{"compound": "Pt2CuPb", "space_group": "No. 225", "method": "GGA-PBEsol", "unit cell volume [Å³]": 260.8, "number of formula units Z": 4, "volume per atom [Å³]": 16.30}